{"formula": "C22H24N2O6S", "sg": "#1", "xc": "r2SCAN+rVV10", "number of 2p electrons per carbon atom in filled states": 2.9, "centroid of the occupied C 2p PDOS (E_VBM = 0) [eV]": -4.36, "number of 1s electrons per hydrogen atom in filled states": 0.7, "centroid of the occupied H 1s PDOS (E_VBM = 0) [eV]": -5.01, "number of 2p electrons per oxygen atom in filled states": 4.5, "centroid of the occupied O 2p PDOS (E_VBM = 0) [eV]": -3.36}
{"formula": "C13H21NO2S2", "sg": "P21", "xc": "r2SCAN+rVV10", "number of 2p electrons per carbon atom in filled states": 2.9, "centroid of the occupied C 2p PDOS (E_VBM = 0) [eV]": -4.64, "number of 1s electrons per hydrogen atom in filled states": 0.7, "centroid of the occupied H 1s PDOS (E_VBM = 0) [eV]": -5.02, "number of 2p electrons per oxygen atom in filled states": 4.8, "centroid of the occupied O 2p PDOS (E_VBM = 0) [eV]": -3.17}